Computed values

- AlGa3AsSb3 [Pmm2]: HSE06 hybrid DFT computed band gap Eg 0.8 eV
- orthorhombic NbS₂ [Cmcm]: r2SCAN+rVV10 computed band gap Eg 0.1 eV; vs lab value: NbS2 (phase not stated): band gap 0 eV (a metal, no gap)
- tetragonal YbRuGe [P4/nmm]: r2SCAN meta-GGA computed band gap Eg 0.0 eV
- monoclinic La₃BiMn₈O₂₀ [Pm]: HSE06 hybrid DFT computed band gap Eg 2.9 eV